Computed values

We ran r2SCAN+SOC on intermetallic Sc2Rh3In2 (R-3m) and found that its volume of the conventional unit cell (hexagonal axes) is 383.1 Å³ and its number of formula units Z is 3.
We ran r2SCAN meta-GGA on CdSc4Hf(AsO4)6 (Cm) and found that its volume of the conventional unit cell (72 atoms) is 846.0 Å³.